First-principles data

Fe₃Mn₄CaO₁₂ in Im-3, No. 204 / r2SCAN meta-GGA / volumetric mass density: 5.29 g/cc / formation energy with respect to competing phases: 92 meV/atom / crystal binding energy relative to isolated atoms: 5.14 eV per atom / D(E_F): 0.27 per eV per atom
Ir₄RuTe₆Se₄ in C2/m, No. 12 / r2SCAN+rVV10 / calculated minimum vertical gap between the valence and conduction bands: 0.55 eV
Ag6GeO4(SO4) in I41/amd, holes / r2SCAN+SOC (remark: The undoped crystal's own electrons and holes change the coefficient by 10 μV/K or more up to 10²⁰ per cm³ at 300 K, up to 10²⁰ at 600 K and up to 10²¹ at 900 K, and the second set's often at heavier doping and lower temperature too. Those values, of which some even have their sign reversed, hang on the gap, and on giving electrons and holes the same relaxation time. r2SCAN can close a real gap. HSE06 gives these bands a gap of 0.78 eV) / peak thermoelectric power factor per relaxation time at room temperature: 4.2 ×10¹⁰ W/(m K² s) / peak thermoelectric power factor per relaxation time at 600 K: 6.3 ×10¹⁰ W/(m K² s) / peak thermoelectric power factor per relaxation time at 900 K: 4.8 ×10¹⁰ W/(m K² s)
chromium jarosite (KCr₃S₂O₁₄H₆) / r2SCAN+U / V_zz(S): -2.03 ×10²¹ V/m² / EFG asymmetry (S): 0.00 / S NQCC (absolute value): 3.41 MHz / maximum sulfur nuclear quadrupole resonance (NQR) frequency: 1.71 MHz
Fd-3m Si(111) on P-3m1 AgScSe2(10-10) / r2SCAN+rVV10 with HSE06 band edges / valence band discontinuity ΔE_v (positive if higher in Si): 0.49 eV / conduction band discontinuity ΔE_c (positive if higher in Si): 0.26 eV
TiZrC in P3m1 / WC / density of states N(E) averaged over approximately E_F ± 0.2 eV: 0.727 states/eV per atom / ⟨v_F⟩: 2.586 10⁵ m/s
Y₂NBr₃ in C2/m, No. 12 / r2SCAN+rVV10 / electron mass parallel to the b-axis: 0.80 m₀ / electron effective mass m_e* at 14° from a: 1.5 m₀ / electron effective mass along a direction 14° from the reciprocal axis c*: 4.5 m₀
GdZnPO in R-3m / r2SCAN meta-GGA / spacing between the uppermost valence band and the next one of like spin: 0.00 eV
Sc₄O₄S₃ in Amm2, No. 38 / r2SCAN meta-GGA / electron effective mass along [100]: 0.14 m₀ / electron mass parallel to the b-axis: 2.1 m₀ / electron mass parallel to the c-axis: 42 m₀
InNi₂Se₃ in P-3m1, No. 164 / r2SCAN meta-GGA / C11: 118 GPa / C12: 37.8 GPa / C13: 43.1 GPa / C33: 86.7 GPa / C44: 30.6 GPa / C14: 11.1 GPa
Nb₂GeC MAX phase / r2SCAN meta-GGA / unscreened plasma frequency: 4.63 eV / rms Fermi velocity ⟨v_F²⟩^(1/2): 6.03 ×10⁵ m/s / product of resistivity and mean free path: 14.8 ×10⁻¹⁶ Ω m² / ω_p,min: 4.33 eV / largest intraband plasma frequency: 5.16 eV / best-axis ρλ: 12.1 ×10⁻¹⁶ Ω m²
Ta(110)/ThO₂(111) interface / r2SCAN+rVV10 with HSE06 band edges / electron Schottky barrier: 1.73 eV
NaAg2AlF6 in Fm-3m / HSE06 hybrid DFT / ΔE_f: -2.53 eV per atom
VGaSr₂O₆ in Fm-3m, No. 225 / r2SCAN shifted to the HSE06 gap / threshold energy for direct absorption of 10 per micrometer: 3.51 eV / absorption coefficient at 589 nm from direct transitions: 0.00 per μm / theoretical maximum power conversion efficiency of a 0.5 μm thick solar cell from direct absorption: 4.5 %
NiYF₅ in C2/c, No. 15 / r2SCAN+U / calculated minimum vertical gap between the valence and conduction bands: 5.31 eV
GaOsThY in Amm2, No. 38 / r2SCAN meta-GGA / Y 4d contribution to N(E_F) in states per eV per Y atom: 0.85 / Th 6d contribution to N(E_F) in states per eV per Th atom: 0.48 / Th 5f contribution to N(E_F) in states per eV per Th atom: 0.25 / Os 5d contribution to N(E_F) in states per eV per Os atom: 0.46 / Ga 4s contribution to N(E_F) in states per eV per Ga atom: 0.014 / Ga 4p contribution to N(E_F) in states per eV per Ga atom: 0.51
KTaS4 in P31 / r2SCAN meta-GGA / ΔE_f: -1.05 eV per atom
CuNiSr₂ in P6₃/mmc, No. 194, (10-10) facet, 7.2 Å film / HSE06 hybrid DFT (remark: doubtful: it includes the strain energy of another functional's geometry) / surface energy σ: 0.72 J m-2
In₃PtCa₃Ge₂ in P-62m, No. 189 / r2SCAN meta-GGA / mean imaginary dielectric constant ε₂ due to interband transitions at wavelengths of 800 to 2500 nm: 18
GeₓSn₁₋ₓSe (x = 0.5) in Pnma, No. 62, random alloy / HSE06 hybrid DFT / calculated energy gap: 1.24 eV
Cu₃IrSr in Cmcm, No. 63 / r2SCAN meta-GGA / electronic density of states N(E_F) with SO coupling: 0.43 per eV per atom
W₃CaO₉ in P2₁/m, No. 11 / r2SCAN+U / average volume per atom: 12.5 Å3/atom
InAg₂Au in Pmmm, No. 47 / r2SCAN meta-GGA / ΔE_f: -0.11 eV per atom
C₄H₆O₂N₂ in P2₁/c, No. 14 / r2SCAN+rVV10 shifted to the HSE06 gap / RI (long-wavelength limit): 1.69 / high-frequency relative permittivity: 2.84 / real part of the complex refractive index at 589 nm: 1.71 / static electronic birefringence: 0.298 / refractive-index anisotropy at 589 nm: 0.321 / constringence: 47